formula & space group & case & method & result \\
\hline
Ba1 Ca1 Mg1 O8 Si2 Sr1 & No. 156 & conduction-band electrons & r2SCAN + SOC & highest power factor over relaxation time (300 K) 4.9 ×10¹⁰ W/(m K² s); highest power factor over relaxation time (600 K) 16 ×10¹⁰ W/(m K² s); highest power factor over relaxation time (900 K) 30 ×10¹⁰ W/(m K² s) \\
Br4 Fr1 Nb1 O1 & No. 5 & - & r2SCAN+rVV10 & energy above hull 10 meV/atom; density 5.13 g/cm³; formation energy with spin-orbit coupling -1.705 eV/atom \\